{"formula": "trigonal F9HgNa2Rb3", "sg": "P-3m1", "xc": "r2SCAN", "ΔE_hull [meV/atom]": 22, "cohesive energy per atom [eV atom⁻¹]": 3.21, "density of states at the Fermi level [per eV per atom]": 0.57, "band-structure Sommerfeld coefficient γ_band [mJ/(mol K²)]": 20.1, "crystal density [g/cm^3]": 4.43, "heat of formation with spin-orbit effects included [eV atom⁻¹]": -2.361}
{"formula": "Cu5AlGe", "sg": "P4/mmm", "xc": "r2SCAN", "ΔE_hull [meV/atom]": 102, "cohesive energy per atom [eV atom⁻¹]": 3.86, "density of states at the Fermi level [per eV per atom]": 0.30, "band-structure Sommerfeld coefficient γ_band [mJ/(mol K²)]": 4.90, "crystal density [g/cm^3]": 7.47}
{"formula": "tetragonal Al2CoRu2", "sg": "I4/mmm", "case": "(001) slab, 14.0 Å thick film", "xc": "PBEsol+DMFT", "coefficient of the T-linear term in the electronic heat capacity [mJ/(mol K²)]": 60.10}
{"formula": "RuSi", "sg": "P21/c", "xc": "r2SCAN", "ΔE_hull [meV/atom]": 77, "cohesive energy per atom [eV atom⁻¹]": 6.06, "density of states at the Fermi level [per eV per atom]": 0.47, "band-structure Sommerfeld coefficient γ_band [mJ/(mol K²)]": 2.22, "crystal density [g/cm^3]": 8.31, "observed": "RuSi (FeSi type, P213): density 8.25 g/cm³"}
{"formula": "tetragonal Sc8Te", "sg": "I4/mmm", "xc": "r2SCAN", "ΔE_hull [meV/atom]": 135, "cohesive energy per atom [eV atom⁻¹]": 4.01, "density of states at the Fermi level [per eV per atom]": 0.90, "band-structure Sommerfeld coefficient γ_band [mJ/(mol K²)]": 18.99, "crystal density [g/cm^3]": 3.74, "heat of formation with spin-orbit effects included [eV atom⁻¹]": -0.173}
{"formula": "monoclinic RbRuS2", "sg": "C2/c", "case": "P = 1.5 GPa", "xc": "PBEsol+DMFT", "coefficient of the T-linear term in the electronic heat capacity [mJ/(mol K²)]": 5.596}
{"formula": "hexagonal AuC2GeMo4", "sg": "P-6m2", "case": "uniaxial [11-20] strain of -2.4%", "xc": "PBEsol+DMFT", "coefficient of the T-linear term in the electronic heat capacity [mJ/(mol K²)]": 11.008}
{"formula": "orthorhombic Au2In9Sr3", "sg": "Immm", "xc": "r2SCAN", "ΔE_hull [meV/atom]": 50, "cohesive energy per atom [eV atom⁻¹]": 2.91, "density of states at the Fermi level [per eV per atom]": 0.32, "band-structure Sommerfeld coefficient γ_band [mJ/(mol K²)]": 10.4, "crystal density [g/cm^3]": 7.62, "heat of formation with spin-orbit effects included [eV atom⁻¹]": -0.498}
{"formula": "orthorhombic Au4Si4Y3", "sg": "Immm", "xc": "r2SCAN", "ΔE_hull [meV/atom]": 41, "cohesive energy per atom [eV atom⁻¹]": 4.82, "density of states at the Fermi level [per eV per atom]": 0.19, "band-structure Sommerfeld coefficient γ_band [mJ/(mol K²)]": 5.0, "crystal density [g/cm^3]": 9.26, "heat of formation with spin-orbit effects included [eV atom⁻¹]": -0.773}
{"formula": "TiFeAs", "sg": "P-62m", "xc": "PBEsol+DMFT", "coefficient of the T-linear term in the electronic heat capacity [mJ/(mol K²)]": 12.921}
{"formula": "orthorhombic Au2Ca5Rh2", "sg": "Cmce", "xc": "r2SCAN", "ΔE_hull [meV/atom]": 52, "cohesive energy per atom [eV atom⁻¹]": 3.67, "density of states at the Fermi level [per eV per atom]": 0.42, "band-structure Sommerfeld coefficient γ_band [mJ/(mol K²)]": 8.82, "crystal density [g/cm^3]": 5.98, "heat of formation with spin-orbit effects included [eV atom⁻¹]": -0.536}
{"formula": "orthorhombic Cl5NaSn2", "sg": "Pnnm", "xc": "r²SCAN+rVV10", "vibrational entropy at 50 K [J/(mol K)]": 55.2, "vibrational entropy at 100 K [J/(mol K)]": 136.0, "vibrational entropy at 200 K [J/(mol K)]": 252.0, "vibrational entropy at 298 K [J/(mol K)]": 327.2, "vibrational entropy at 600 K [J/(mol K)]": 463.2, "vibrational entropy at 1000 K [J/(mol K)]": 564.8}